Calculated properties

r2SCAN predicts that a (211) slab of mariinskite (beryllium chromite) (remark: may be polar) has a surface energy of 2.02 J/m2.
PBEsol gives ordered RhAsTe0.75S0.25 (Cm, no. 8) a lowest optical phonon at the zone centre (negative if imaginary) of 105.1 cm⁻¹.
r2SCAN predicts that Hf2ZrPd (P4/mmm, no. 123) has a resistivity times mean free path along worst axis of 13.3 ×10⁻¹⁶ Ω m².
r²SCAN+U gives Ba2NiFe10Sn2O22 (P-3m1, no. 164) a bulk over shear modulus of 2.15, a longitudinal sound speed of 6.51 km/s, a transverse sound speed of 3.49 km/s, a mean sound speed of 3.89 km/s, a Debye temperature of 509 K and a minimum lattice thermal conductivity of 1.4 W/(m K).
r2SCAN gives Ti2PtAuAl2 (P-6m2, no. 187) a mean Bader basin volume (Ti) of 10.8 Å³, a mean Bader basin volume (Pt) of 29.8 Å³, a mean Bader basin volume (Au) of 28.9 Å³ and a mean Bader basin volume (Al) of 7.5 Å³.
r²SCAN+U predicts that PbCuF5 (P-1, no. 2) has a volume of 14.6 Å³/atom.
r²SCAN+rVV10 with HSE06 band edges gives an Al_Zn center in ordered RbZnAs0.5P0.5 (P-6m2, no. 187) (Wyckoff position 1f (2/3, 1/3, 0.5), most favorable growth conditions for the defect) a formation energy with Fermi level at valence band top (charge +1) of 0.15 eV, a formation energy with Fermi level at valence band top (charge 0) of 1.08 eV and a formation energy with Fermi level at valence band top (charge -1) of 2.67 eV.
r²SCAN+rVV10 predicts that CaLa4Sb5 (Immm) has a unscreened plasma energy of free electrons of 2.21 eV, a least unscreened plasma energy over polarisations of 1.84 eV, a lowest plasmon of 9.64 eV, a sunlight absorbed by an opaque piece of 64 %, a daylight through a 10 nm film of 50 % and a width of hyperbolic range of 0.00 eV.
r²SCAN+rVV10 predicts that NaCaLuH6 (P-6, no. 174) (biaxial ε∥ = +0.8%, (11-20) plane) has a calculated band gap of 3.54 eV.
r2SCAN gives amorphous Co66B22Ti12 (remark: a learned potential made the glass) a harmonic heat capacity (100 K) of 0.226 J/(g K), a harmonic heat capacity (150 K) of 0.324 J/(g K), a harmonic heat capacity (200 K) of 0.385 J/(g K), a harmonic heat capacity (250 K) of 0.424 J/(g K), a harmonic heat capacity (300 K) of 0.450 J/(g K) and a harmonic heat capacity (400 K) of 0.480 J/(g K).
r²SCAN with HSE06 band edges gives a V_S center in Hg2ZnS3 (Cmc21, no. 36) (8b lattice site, (x, y, z) = (0.16, 0.18, 0.39), growth limit where this defect forms most easily) a formation energy with Fermi level at valence band top (charge +2) of -0.48 eV, a formation energy with Fermi level at valence band top (charge 0) of 1.08 eV, a formation energy with Fermi level at valence band top (charge -1) of 3.13 eV and a formation energy with Fermi level at valence band top (charge -2) of 4.41 eV.
r2SCAN gives HfRuIrGa (F-43m, no. 216) a states at the Fermi level of 0.047 per eV per atom.